DFT results

At the r²SCAN+rVV10 level, monoclinic RbKBeBr₄ (P2₁/m, #11) shows a quadrupole coupling size (K) of 1.65 MHz, a highest NQR line (K) of 0.918 MHz, a field gradient Vzz (Be) of 0.073 ×10²¹ V/m², a field gradient's asymmetry (Be) of 0.26, a quadrupole coupling size (Be) of 0.093 MHz and a highest NQR line (Be) of 0.047 MHz.
At the r2SCAN meta-GGA level, tetragonal La₂ScPt₄Si₃ (P4̄m2, #115) shows a quadrupole coupling size (Sc) of 21.8 MHz and a highest NQR line (Sc) of 4.67 MHz.
At the r²SCAN+U level, Ba4Bi3FeO12 (Im-3m) shows a quadrupole coupling size (Bi) of 20.6 MHz, a highest NQR line (Bi) of 3.44 MHz and a field gradient Vzz (Fe) of 0.00 ×10²¹ V/m².
According to r2SCAN meta-GGA, Pd3AuSb6Te2 (R-3) has a quadrupole coupling size (Sb) of 79.2 MHz, a highest NQR line (Sb) of 21.1 MHz, a field gradient Vzz (Te) of 13.0 ×10²¹ V/m² and a field gradient's asymmetry (Te) of 0.00.
According to r2SCAN meta-GGA, monoclinic LiLu₂OsO₆ (P2₁/c, #14) has a quadrupole coupling size (Lu) of 1808 MHz and a highest NQR line (Lu) of 360 MHz.
At the r2SCAN meta-GGA level, tetragonal Co₂Zn (I4/mmm, #139) shows a quadrupole coupling size (Zn) of 3.98 MHz and a highest NQR line (Zn) of 1.19 MHz.
At the r2SCAN meta-GGA level, Ga3Bi (P63/mmc) shows a quadrupole coupling size (Bi) of 62.5 MHz and a highest NQR line (Bi) of 10.4 MHz.
At the r2SCAN meta-GGA level, tetragonal BaMgPdSn₂ (I4̄m2, #119) shows a quadrupole coupling size (Mg) of 1.44 MHz, a highest NQR line (Mg) of 0.433 MHz, a field gradient Vzz (Pd) of 0.42 ×10²¹ V/m², a field gradient's asymmetry (Pd) of 0.00, a quadrupole coupling size (Pd) of 6.76 MHz and a highest NQR line (Pd) of 2.03 MHz.
According to r²SCAN+rVV10, monoclinic MgCl₂·10H₂O (C2/m, #12) has a quadrupole coupling size (Cl) of 3.47 MHz and a highest NQR line (Cl) of 1.92 MHz.
At the r2SCAN meta-GGA level, monoclinic KBa₂ReO₆ (P2₁/c, #14) shows a quadrupole coupling size (Ba) of 40.2 MHz, a highest NQR line (Ba) of 20.1 MHz, a field gradient Vzz (Re) of -1.59 ×10²¹ V/m², a field gradient's asymmetry (Re) of 0.80, a quadrupole coupling size (Re) of 74.8 MHz and a highest NQR line (Re) of 20.4 MHz.
According to r2SCAN meta-GGA, tetragonal NbPd₅Zn (P4/mmm, #123) has a quadrupole coupling size (Zn) of 4.19 MHz and a highest NQR line (Zn) of 1.26 MHz.
According to r2SCAN meta-GGA, monoclinic Ni₄ZnSb (C2/m, #12) has a quadrupole coupling size (Sb) of 107 MHz and a highest NQR line (Sb) of 32.0 MHz.